Simulation summary

At the PET-OMat-S (machine-learned potential) level, CoNi2Cu3Al6 (Pm) shows a cell volume V of 150.1 Å³ and a number of formula units Z of 1.

At the r2SCAN level, Sr2CdAg4Ga3 (No. 115) shows a unit-cell volume of 225.7 Å³, a number of formula units Z of 1 and a volume per atom of 22.57 Å³.

According to r2SCAN, BaSrTcO4 (I4mm) has a conventional cell volume (Z = 2) of 206.5 Å³.

According to BLYP, CdSn5Te6 (No. 12) has a unit-cell volume (Z = 2) of 848.9 Å³.

According to r²SCAN+rVV10, ZrRuF8 (P2/m) has a cell volume (40 atoms) of 524.0 Å³ and a volume per atom of 13.10 Å³.

According to PET-OMat-S (machine-learned potential), CaTlInPbBr6 (No. 146) has a cell volume V (hexagonal axes, Z = 3) of 1147 Å³ and a volume per atom of 38.23 Å³.

According to r²SCAN+U, Cs3W2F9 (R3m) has a cell volume V (hexagonal axes, Z = 3) of 829.5 Å³.

According to PBE, La2DyCuS5 (No. 36) has a volume of the conventional unit cell (Z = 4) of 796.0 Å³.

According to PET-MAD-S 1.6+D3(BJ) (machine-learned potential), ordered Mg0.2Hg0.8S0.2Se0.8 (No. 44) has a unit cell volume (20 atoms) of 555.6 Å³.

According to rSCAN, HfSiC2 (R3m) has a conventional cell volume (hexagonal axes) of 156.6 Å³, a number of formula units Z of 3 and a volume per atom of 13.05 Å³.

At the MACE-MPA-0 (machine-learned potential) level, Ca2MnO4 (No. 139) (remark: not the ground state) shows a unit cell volume (14 atoms) of 168.8 Å³.

At the r2SCAN level, Cr2(CN2)3 (No. 12) shows a volume of the unit cell (22 atoms) of 243.5 Å³ and a volume per atom of 11.07 Å³.

According to HSE12s, CaYPt4Ga2 (No. 187) has a volume of the unit cell of 152.7 Å³, a number of formula units Z of 1 and a volume per atom of 19.08 Å³.

At the PBEsol level, chalcopyrite AgInSe2 (I-42d) shows a volume of the conventional unit cell (16 atoms) of 436.6 Å³.

According to HSE06, K2Pt(CN)4 (No. 56) has a unit cell volume (Z = 4) of 927.1 Å³.

At the vdW-DF-cx level, CsAu (No. 225) shows a conventional cell volume of 350.8 Å³ and a number of formula units Z of 4.

At the SevenNet-l3i5 (machine-learned potential) level, FeNbVO6 (No. 1) (remark: doubtful: it relaxed to a cell whose proportions differ from the given one's by over 8%) shows a volume of the conventional unit cell (Z = 1) of 111.8 Å³.

According to PET-MAD-S 1.6 (machine-learned potential), InSc3O6 (R-3) has a volume of the unit cell (hexagonal axes) of 378.4 Å³ and a number of atoms in the cell of 30.

According to r2SCAN, Ca5YGa6 (Immm) has a cell volume V of 575.3 Å³ and a number of formula units Z of 2.

According to PET-OMAD-S+D3(BJ) (machine-learned potential), HgGaBr4 (No. 2) has a volume of the unit cell of 341.9 Å³ and a number of formula units Z of 2.

At the LDA level, BaCd (No. 221) shows a unit cell volume of 68.13 Å³ and a number of atoms in the cell of 2.

According to PBEsol, AgNO3 (No. 167) has a cell volume V (hexagonal axes) of 381.2 Å³ and a number of formula units Z of 6.

At the PBE level, hexagonal ZnSe shows a cell volume V (4 atoms) of 94.26 Å³.

According to r2SCAN, Sr3HfV2O9 (No. 164) has a unit-cell volume (15 atoms) of 182.0 Å³.

According to r²SCAN+rVV10, SnGeO (No. 12) has a cell volume of 2948 Å³ and a number of atoms in the cell of 156.

According to r²SCAN+rVV10, LiSrIn2 (No. 123) has a volume of the conventional unit cell of 109.1 Å³ and a number of formula units Z of 1.

According to rev-vdW-DF2, Sn3Se4Te2 (No. 164) has a conventional cell volume of 251.4 Å³, a number of formula units Z of 1 and a volume per atom of 27.93 Å³.

At the PET-OMAD-S (machine-learned potential) level, WAlO4 (Cmmm) shows a unit cell volume of 119.2 Å³ and a number of formula units Z of 2.

According to r²SCAN+rVV10, CuBi (Pmma) has a unit cell volume (8 atoms) of 173.7 Å³ and a volume per atom of 21.71 Å³.

According to r2SCAN, MgCaSTe (No. 38) has a cell volume of 215.0 Å³, a number of formula units Z of 2 and a volume per atom of 26.87 Å³.

At the MACE-MPA-0 (machine-learned potential) level, Cd3ZnSe3Te (Pmm2) shows a volume of the conventional unit cell of 240.6 Å³, a number of formula units Z of 1 and a volume per atom of 30.08 Å³.

At the r²SCAN+rVV10 level, La4AsTe7 (No. 115) shows a conventional cell volume (12 atoms) of 370.4 Å³.